Computed values

NbRuPt₂ (P4/mmm, tetragonal) by SCAN => unit cell volume (Z = 1) 59.23 Å³, volume per atom 14.81 Å³
Mo₆Os₇Ir₂N₃ (Pmm2, orthorhombic) by r²SCAN => unit cell volume (Z = 2) 466.2 Å³